r2SCAN meta-GGA gives Ba2Pt4CuIn3 (P-4m2) an average Bader charge of Ba of 1.33 e, an average Bader charge of Pt of -1.11 e, an average Bader charge of Cu of 0.09 e and an average Bader charge of In of 0.56 e.